DFT results

Task: estimate the r2SCAN+rVV10 result for BaCuSb (P-6m2, no. 187).
Answer: optical absorption per unit volume of a small spherical particle in water between 400 and 700 nm 14 μm²/μm³ and optical absorption per unit volume of a small spherical particle in water between 700 and 1350 nm 0.51 μm²/μm³

Q: What does r2SCAN give for NiPtCuSn (F-43m)?
A: The optical absorption per unit volume of a small spherical particle in water between 400 and 700 nm is 24 μm²/μm³ and the optical absorption per unit volume of a small spherical particle in water between 700 and 1350 nm is 7.3 μm²/μm³.

Q: What does r2SCAN give for SrCaLa2Rh (P4/mmm, no. 123)?
A: The optical absorption per unit volume of a small spherical particle in water between 400 and 700 nm is 28 μm²/μm³ and the optical absorption per unit volume of a small spherical particle in water between 700 and 1350 nm is 7.4 μm²/μm³.

Q: What does r2SCAN give for Ti5Ru6Ga (Immm, no. 71)?
A: The optical absorption per unit volume of a small spherical particle in water between 400 and 700 nm is 6.5 μm²/μm³ and the optical absorption per unit volume of a small spherical particle in water between 700 and 1350 nm is 1.8 μm²/μm³.

Q: What does r2SCAN give for MnAgAuZn (F-43m)?
A: The optical absorption per unit volume of a small spherical particle in water between 400 and 700 nm is 32 μm²/μm³ and the optical absorption per unit volume of a small spherical particle in water between 700 and 1350 nm is 1.9 μm²/μm³.

Task: estimate the r2SCAN result for La3ScSn2 (Immm, no. 71).
Answer: optical absorption per unit volume of a small spherical particle in water between 400 and 700 nm 18 μm²/μm³ and optical absorption per unit volume of a small spherical particle in water between 700 and 1350 nm 5.7 μm²/μm³

Task: estimate the r2SCAN result for Zr2Pd4ZnAl (P-3m1, no. 164).
Answer: optical absorption per unit volume of a small spherical particle in water between 400 and 700 nm 15 μm²/μm³ and optical absorption per unit volume of a small spherical particle in water between 700 and 1350 nm 8.5 μm²/μm³

Q: What does r2SCAN give for Sc4ON3 (Pm-3m, no. 221)?
A: The optical absorption per unit volume of a small spherical particle in water between 400 and 700 nm is 5.3 μm²/μm³ and the optical absorption per unit volume of a small spherical particle in water between 700 and 1350 nm is 35 μm²/μm³.

Task: estimate the r2SCAN result for WRhZn (P4/nmm, no. 129).
Answer: optical absorption per unit volume of a small spherical particle in water between 400 and 700 nm 9.7 μm²/μm³ and optical absorption per unit volume of a small spherical particle in water between 700 and 1350 nm 3.2 μm²/μm³

Task: estimate the r2SCAN+rVV10 result for La3Bi2Se (P-3m1, no. 164).
Answer: optical absorption per unit volume of a small spherical particle in water between 400 and 700 nm 11 μm²/μm³ and optical absorption per unit volume of a small spherical particle in water between 700 and 1350 nm 5.7 μm²/μm³

Q: What does r2SCAN+rVV10 give for CaPdBi3 (Amm2)?
A: The optical absorption per unit volume of a small spherical particle in water between 400 and 700 nm is 20 μm²/μm³ and the optical absorption per unit volume of a small spherical particle in water between 700 and 1350 nm is 3.5 μm²/μm³.

Task: estimate the r2SCAN result for YZr2Cu4Si4 (Immm, no. 71).
Answer: optical absorption per unit volume of a small spherical particle in water between 400 and 700 nm 11 μm²/μm³ and optical absorption per unit volume of a small spherical particle in water between 700 and 1350 nm 4.4 μm²/μm³

Task: estimate the r2SCAN result for La2Rh2Ir5 (R-3m, no. 166).
Answer: optical absorption per unit volume of a small spherical particle in water between 400 and 700 nm 11 μm²/μm³ and optical absorption per unit volume of a small spherical particle in water between 700 and 1350 nm 3.3 μm²/μm³

Q: What does r2SCAN give for Y3SnC (Pm-3m, no. 221)?
A: The optical absorption per unit volume of a small spherical particle in water between 400 and 700 nm is 15 μm²/μm³ and the optical absorption per unit volume of a small spherical particle in water between 700 and 1350 nm is 4.7 μm²/μm³.

Q: What does r2SCAN give for IrPdIn2 (Fm-3m)?
A: The optical absorption per unit volume of a small spherical particle in water between 400 and 700 nm is 25 μm²/μm³ and the optical absorption per unit volume of a small spherical particle in water between 700 and 1350 nm is 7.1 μm²/μm³.

Q: What does r2SCAN give for Ba2InGa4Sn3 (P-4m2)?
A: The optical absorption per unit volume of a small spherical particle in water between 400 and 700 nm is 11 μm²/μm³ and the optical absorption per unit volume of a small spherical particle in water between 700 and 1350 nm is 4.6 μm²/μm³.

Task: estimate the r2SCAN result for NbMnGaC (P-3m1).
Answer: optical absorption per unit volume of a small spherical particle in water between 400 and 700 nm 11 μm²/μm³ and optical absorption per unit volume of a small spherical particle in water between 700 and 1350 nm 4.5 μm²/μm³

Task: estimate the r2SCAN result for Ca3Pd3Zn (Cmcm, no. 63).
Answer: optical absorption per unit volume of a small spherical particle in water between 400 and 700 nm 33 μm²/μm³ and optical absorption per unit volume of a small spherical particle in water between 700 and 1350 nm 5.7 μm²/μm³

Q: What does r2SCAN give for Ti2Ta2VB6 (Cmmm)?
A: The optical absorption per unit volume of a small spherical particle in water between 400 and 700 nm is 14 μm²/μm³ and the optical absorption per unit volume of a small spherical particle in water between 700 and 1350 nm is 5.1 μm²/μm³.

Task: estimate the r2SCAN result for VMn2Rh (P4/mmm, no. 123).
Answer: optical absorption per unit volume of a small spherical particle in water between 400 and 700 nm 9.8 μm²/μm³ and optical absorption per unit volume of a small spherical particle in water between 700 and 1350 nm 5.6 μm²/μm³

Q: What does r2SCAN give for LaYMgIn (F-43m, no. 216)?
A: The optical absorption per unit volume of a small spherical particle in water between 400 and 700 nm is 15 μm²/μm³ and the optical absorption per unit volume of a small spherical particle in water between 700 and 1350 nm is 4.3 μm²/μm³.

Task: estimate the r2SCAN result for Ag6(BO4)(SO4) (I41/amd).
Answer: optical absorption per unit volume of a small spherical particle in water between 400 and 700 nm 6.6 μm²/μm³ and optical absorption per unit volume of a small spherical particle in water between 700 and 1350 nm 4.5 μm²/μm³

Q: What does r2SCAN give for Sc3Ag2Zn3 (P-62m, no. 189)?
A: The optical absorption per unit volume of a small spherical particle in water between 400 and 700 nm is 25 μm²/μm³ and the optical absorption per unit volume of a small spherical particle in water between 700 and 1350 nm is 5.6 μm²/μm³.

Q: What does r2SCAN give for La2Nb2O5Se2 (I4/mmm)?
A: The optical absorption per unit volume of a small spherical particle in water between 400 and 700 nm is 3.3 μm²/μm³ and the optical absorption per unit volume of a small spherical particle in water between 700 and 1350 nm is 18 μm²/μm³.